First-principles data

1. Hf2BeSi (space group Amm2): r2SCAN formation energy -0.65 eV/atom
2. KAu3S2 (space group P6_3/mmc): HSEsol formation energy -0.39 eV/atom
3. WRu2Ag (space group Fm-3m): WC (remark: doubtful: it includes the strain energy of another functional's geometry) formation energy 0.37 eV/atom
4. LiSrBrCl2 (space group P63/mmc): r2SCAN formation energy -2.38 eV/atom
5. wurtzite CdTe (space group P63mc): PBEsol formation energy -0.38 eV/atom [measured: CdTe (F-43m): formation enthalpy = -24.3 kcal/mol (298 K)]
6. strontium nitride hydride (space group R-3m): r2SCAN formation energy -0.77 eV/atom
7. CsRh2P2 (space group I4/mmm): r2SCAN+rVV10 formation energy -0.86 eV/atom
8. LiCo2FeO4 (space group I-42m): r2SCAN+U formation energy -1.57 eV/atom
9. MgP (space group Fm-3m): PBEsol formation energy -0.23 eV/atom
10. TlCd2AuTe3 (space group P63/mmc): r2SCAN+rVV10 formation energy -0.30 eV/atom
11. Ni3Pt3Ge2Si (space group P-62m), nonmagnetic calculation: r2SCAN formation energy -0.46 eV/atom
12. K2YBiSe4 (space group P2/m): r2SCAN+rVV10 formation energy -1.49 eV/atom